DFT results

[r²SCAN] Ta2RuPt (I4/mmm): mean interband ε2 from 800 to 2500 nm = 35
[r²SCAN+rVV10] triclinic AuTe2S (P-1, no. 2): mean interband ε2 from 800 to 2500 nm = 19
[r²SCAN] orthorhombic Ca2Rh2Sn (Immm, no. 71): mean interband ε2 from 800 to 2500 nm = 19
[r²SCAN] tetragonal SrPtGe3 (I4mm, no. 107): mean interband ε2 from 800 to 2500 nm = 32